r²SCAN run on Al1 Rb6 Sb3 (P2_1/m) finished: volume of the unit cell = 819.6 Å³, number of formula units Z = 2
Tersoff (force field) run on silica (Ima2) finished: volume of the unit cell (Z = 8) = 450.3 Å³
PET-OMat-S (machine-learned potential) run on Co6 Nb1 Ni3 Ti2 (R3m) finished: volume of the unit cell (hexagonal axes) = 424.9 Å³, number of formula units Z = 3, volume per atom = 11.80 Å³
r²SCAN run on sodium magnesium hydride (R-3c) finished: volume of the unit cell (hexagonal axes, Z = 6) = 330.9 Å³, volume per atom = 11.03 Å³
GGA-PBE run on sulfur (P3_121) (remark: doubtful: it relaxed to a cell whose proportions differ from the given one's by over 8%) finished: volume of the unit cell (3 atoms) = 92.39 Å³
HSE run on Al1 V2 (I4/mmm) finished: volume of the unit cell (6 atoms) = 83.34 Å³
GGA-PBEsol run on Ti2TaGe6 (C222) finished: volume of the unit cell (18 atoms) = 280.0 Å³
LDA run on TaNb (R-3m) finished: volume of the unit cell (hexagonal axes) = 323.8 Å³, number of formula units Z = 9
r²SCAN run on Mo3 Si2 (P4/mbm) finished: volume of the unit cell (Z = 2) = 142.3 Å³
rSCAN run on theta-TaN (P-6m2) finished: volume of the unit cell (Z = 1) = 21.56 Å³, volume per atom = 10.78 Å³
GGA-PBEsol run on Mg3Rh3In (R-3m) finished: volume of the unit cell (hexagonal axes) = 356.6 Å³, number of atoms in the cell = 21
r²SCAN run on Ir1 Ru1 (Pmmn) finished: volume of the unit cell = 55.42 Å³, number of atoms in the cell = 4, volume per atom = 13.86 Å³
GGA-PBEsol run on Ga1 Ni1 Pt1 Ru1 (F-43m) finished: volume of the unit cell = 214.2 Å³, number of formula units Z = 4, volume per atom = 13.39 Å³
r²SCAN run on Ag1 B16 Nb15 (Cmm2) finished: volume of the unit cell = 732.2 Å³, number of atoms in the cell = 64
HISS run on As4 Cd2 Ge1 Si1 (I-42m) finished: volume of the unit cell = 387.8 Å³, number of formula units Z = 2
PBE0 run on double perovskite LiLa2TaO6 finished: volume of the unit cell (Z = 2) = 259.0 Å³
r²SCAN run on Be17 Mo2 (R-3m) finished: volume of the unit cell (hexagonal axes) = 485.6 Å³, number of atoms in the cell = 57
r²SCAN run on Ca2 La1 Pt2 (I4/mmm) finished: volume of the unit cell = 256.1 Å³, number of formula units Z = 2
GGA-PBEsol run on Rh1 V1 (P4/mmm) finished: volume of the unit cell (2 atoms) = 26.38 Å³
GGA-PBE run on Cu2 Li1 P2 (I4/mmm) finished: volume of the unit cell (10 atoms) = 144.9 Å³
PET-OMat-S (machine-learned potential) run on C2 Nb1 Ta1 (R-3m) finished: volume of the unit cell (hexagonal axes) = 136.0 Å³, number of formula units Z = 3
r²SCAN run on Zn5O4 (I-4) finished: volume of the unit cell (18 atoms) = 211.1 Å³, volume per atom = 11.73 Å³
r²SCAN run on Ag1 Al1 Ca2 (P2_1/m) finished: volume of the unit cell = 223.2 Å³, number of atoms in the cell = 8, volume per atom = 27.90 Å³
GGA-PBE run on Bi3 Rh1 (Im-3) finished: volume of the unit cell (32 atoms) = 937.3 Å³
rev-vdW-DF2 run on SrAuIn2Ge (I4mm) finished: volume of the unit cell = 249.1 Å³, number of formula units Z = 2
PET-OMat-S (machine-learned potential) run on Sr3CuPtO6 (C2/c) finished: volume of the unit cell = 629.9 Å³, number of formula units Z = 4
LDA run on Mo3 Ta1 Ti2 (P2/m) finished: volume of the unit cell = 92.06 Å³, number of formula units Z = 1
MACE-MPA-0 (machine-learned potential) run on Al1 Ga1 N1 Sb1 (Pmm2) (remark: doubtful: it relaxed to a cell whose proportions differ from the given one's by over 8%) finished: volume of the unit cell = 73.98 Å³, number of formula units Z = 1
HSE run on Pt1 V1 (P4/mmm) finished: volume of the unit cell (2 atoms) = 27.65 Å³
EAM (force field) run on Co1 Cu3 Ti2 W2 (I4mm) (remark: doubtful: it relaxed to a cell whose proportions differ from the given one's by over 8%) finished: volume of the unit cell (Z = 2) = 230.6 Å³
LDA run on Zn2SnSiO6 (R3) finished: volume of the unit cell (hexagonal axes) = 285.8 Å³, number of formula units Z = 3
r2SCAN+rVV10 run on As1 Cd1 In1 S1 (R3m) finished: volume of the unit cell (hexagonal axes) = 319.9 Å³, number of formula units Z = 3, volume per atom = 26.66 Å³